r2SCAN+SOC gives holes in BaMgAsF in P4/nmm a maximum PF/τ at 300 K of 10 ×10¹⁰ W/(m K² s), a maximum PF/τ at 600 K of 23 ×10¹⁰ W/(m K² s) and a maximum PF/τ at 900 K of 38 ×10¹⁰ W/(m K² s).